At the r2SCAN+rVV10 level, Fm-3m Au(111) on P212121 As2O5(110), fit 2 shows a smallest cross-interface atomic separation of 2.35 Å and an interface dipole barrier of -1.37 eV.